{"compound": "tetragonal Ba2CuO2Se", "space_group": "P4/mmm", "method": "DFT-r2SCAN", "bulk over shear modulus": 1.73, "longitudinal sound speed [km/s]": 4.45, "transverse sound speed [km/s]": 2.54, "mean sound speed [km/s]": 2.82, "Debye temperature [K]": 309, "minimum lattice thermal conductivity [W/(m K)]": 0.72}
{"compound": "Mo3PdN", "space_group": "Cmmm", "method": "DFT-r2SCAN", "remark": "metallic, and in good metals electrons carry most of the heat", "bulk over shear modulus": 2.18, "longitudinal sound speed [km/s]": 6.71, "transverse sound speed [km/s]": 3.58, "mean sound speed [km/s]": 4.00, "Debye temperature [K]": 500, "minimum lattice thermal conductivity [W/(m K)]": 1.4}
{"compound": "monoclinic Y4Rh4Ga", "space_group": "C2/m", "method": "DFT-r2SCAN", "remark": "metallic, and in good metals electrons carry most of the heat", "bulk over shear modulus": 3.54, "longitudinal sound speed [km/s]": 4.43, "transverse sound speed [km/s]": 2.01, "mean sound speed [km/s]": 2.26, "Debye temperature [K]": 246, "minimum lattice thermal conductivity [W/(m K)]": 0.62}
{"compound": "orthorhombic TiV2B", "space_group": "Cmcm", "method": "DFT-r2SCAN", "remark": "metallic, and in good metals electrons carry most of the heat", "bulk over shear modulus": 2.78, "longitudinal sound speed [km/s]": 7.24, "transverse sound speed [km/s]": 3.57, "mean sound speed [km/s]": 4.01, "Debye temperature [K]": 518, "minimum lattice thermal conductivity [W/(m K)]": 1.5}
{"compound": "monoclinic Nb2V3P2", "space_group": "C2/m", "method": "DFT-r2SCAN", "remark": "metallic, and in good metals electrons carry most of the heat", "bulk over shear modulus": 2.24, "longitudinal sound speed [km/s]": 7.13, "transverse sound speed [km/s]": 3.77, "mean sound speed [km/s]": 4.22, "Debye temperature [K]": 520, "minimum lattice thermal conductivity [W/(m K)]": 1.4}
{"compound": "hexagonal SrSb", "space_group": "P63/mmc", "method": "r2SCAN+rVV10", "remark": "metallic, and in good metals electrons carry most of the heat", "bulk over shear modulus": 1.77, "longitudinal sound speed [km/s]": 3.73, "transverse sound speed [km/s]": 2.12, "mean sound speed [km/s]": 2.36, "Debye temperature [K]": 211, "minimum lattice thermal conductivity [W/(m K)]": 0.40}
{"compound": "hexagonal Y8Cu", "space_group": "P-62m", "method": "DFT-r2SCAN", "remark": "metallic, and in good metals electrons carry most of the heat", "bulk over shear modulus": 1.54, "longitudinal sound speed [km/s]": 4.18, "transverse sound speed [km/s]": 2.47, "mean sound speed [km/s]": 2.73, "Debye temperature [K]": 260, "minimum lattice thermal conductivity [W/(m K)]": 0.52}
{"compound": "triclinic C26H16N4O4", "space_group": "P-1", "method": "r2SCAN+rVV10", "bulk over shear modulus": 2.53, "longitudinal sound speed [km/s]": 3.91, "transverse sound speed [km/s]": 1.99, "mean sound speed [km/s]": 2.23, "Debye temperature [K]": 317, "minimum lattice thermal conductivity [W/(m K)]": 1.0}